With HSE06+SOC, we obtain for n-type conduction in Bi2OS2 [P4/nmm, No. 129] a Seebeck coefficient at 300 K (doping 1e+18 per cm³) of -470 μV/K, a Seebeck coefficient at 300 K (doping 1e+19 per cm³) of -272 μV/K, a Seebeck coefficient at 300 K (doping 1e+20 per cm³) of -89 μV/K and a Seebeck coefficient at 300 K (doping 1e+21 per cm³) of -19 μV/K.